First-principles data

| compound | symmetry | method | result |
|---|---|---|---|
| CrPdAs | Pnma | r²SCAN | energy above the hull (EAH) 17 meV/atom; E_coh 3.82 eV atom⁻¹; electronic density of states at the Fermi level N(EF) 0.28 per eV per atom; Sommerfeld parameter γ from the bare DOS at EF 1.95 mJ/(mol K²); mass per unit volume 8.32 g/cc |
| YCu2Al3 | P6/mmm | r²SCAN | energy above the hull (EAH) 0.0 meV/atom; E_coh 4.26 eV atom⁻¹; electronic density of states at the Fermi level N(EF) 0.25 per eV per atom; Sommerfeld parameter γ from the bare DOS at EF 3.48 mJ/(mol K²); mass per unit volume 5.00 g/cc |
| BaMgGa2Al | I-4m2 | r²SCAN | energy above the hull (EAH) 0.0 meV/atom; E_coh 3.03 eV atom⁻¹; electronic density of states at the Fermi level N(EF) 0.34 per eV per atom; Sommerfeld parameter γ from the bare DOS at EF 4.05 mJ/(mol K²); mass per unit volume 4.56 g/cc |
| ScPd4Zn5 | P4/mmm | r²SCAN | energy above the hull (EAH) 59 meV/atom; E_coh 3.31 eV atom⁻¹; electronic density of states at the Fermi level N(EF) 0.43 per eV per atom; Sommerfeld parameter γ from the bare DOS at EF 10.0 mJ/(mol K²); mass per unit volume 8.97 g/cc |
| Zr6MnAu2 | P-62m | r²SCAN | energy above the hull (EAH) 92 meV/atom; E_coh 5.17 eV atom⁻¹; electronic density of states at the Fermi level N(EF) 0.95 per eV per atom; Sommerfeld parameter γ from the bare DOS at EF 20.25 mJ/(mol K²); mass per unit volume 8.97 g/cc; ΔHf (incl. SOC) -0.288 eV atom⁻¹ |
| CaEuV2O8 | I-4m2 | r²SCAN | energy above the hull (EAH) 115 meV/atom; E_coh 5.79 eV atom⁻¹; electronic density of states at the Fermi level N(EF) 0.56 per eV per atom; Sommerfeld parameter γ from the bare DOS at EF 15.8 mJ/(mol K²); mass per unit volume 4.20 g/cc |
| Au11In9 | C2/m | r²SCAN | energy above the hull (EAH) 44 meV/atom; E_coh 3.17 eV atom⁻¹; electronic density of states at the Fermi level N(EF) 0.27 per eV per atom; Sommerfeld parameter γ from the bare DOS at EF 12.8 mJ/(mol K²); mass per unit volume 12.65 g/cc; ΔHf (incl. SOC) -0.213 eV atom⁻¹ |
| InSn2S3 | Immm | r²SCAN | energy above the hull (EAH) 146 meV/atom; E_coh 3.39 eV atom⁻¹; electronic density of states at the Fermi level N(EF) 0.22 per eV per atom; Sommerfeld parameter γ from the bare DOS at EF 3.12 mJ/(mol K²); mass per unit volume 5.20 g/cc; ΔHf (incl. SOC) -0.413 eV atom⁻¹ |